Computed values

Formula  Space group  Case  Method  Remark  Result
Sn3Ge3Pb2  R3m  -  BEEF-vdW  -  calculated band gap 0.0 eV
CsCuZnTiSe4  Pc  -  HSEsol  -  high-frequency relative permittivity 4.55; lowest Γ-point optical vibrational wavenumber 36 cm^-1; highest zone-centre phonon wavenumber with the longitudinal-optical (LO) correction 378 cm^-1
BeGeN2  Pca2_1  -  r2SCAN  -  B0 188 GPa
Sr6CaZrB6O18  R-3  Li dopant on a Sr site (Li_Sr), in the growth that favours it most  r2SCAN with HSE06 band edges  further charges may be stable  defect formation energy ΔHD,q (q = 0, EF = EV) 1.62 eV; defect formation energy ΔHD,q (q = -1, EF = EV) 3.26 eV
Sc5Sb4Se  Immm  -  r2SCAN  metallic, and in good metals electrons carry most of the heat  ratio of bulk modulus to shear modulus 1.63; longitudinal sound velocity 4.96 km/s; sound velocity vT (shear mode) 2.88 km/s; average sound velocity 3.20 km/s; ΘD 328 K; theoretical minimum κL 0.71 W/(m K)
CaSrBa2O4  P2/m  -  PBEsol  -  directionally averaged hole effective mass (harmonic mean) 1.034 m₀; shear modulus (VRH average) 46.86 GPa; modulus of elasticity (Hill average) 119.2 GPa; Poisson's ratio (Voigt–Reuss–Hill average) 0.271; isotropic aggregate VP 5.243 km/s
La2PdGa10  I4/mmm  (101) surface, ending in Ga over Pd and, on the other side, ending in La over Ga  r2SCAN  -  mean specific surface energy 0.92 J/m²; mean surface stress (fxx + fyy)/2 (tension positive) 1.4 N/m
GaTiMn2  P4/mmm  -  r2SCAN  metallic, and in good metals electrons carry most of the heat  ratio of bulk modulus to shear modulus 1.47; longitudinal sound velocity 5.45 km/s; sound velocity vT (shear mode) 3.26 km/s; average sound velocity 3.61 km/s; ΘD 450 K; theoretical minimum κL 1.2 W/(m K)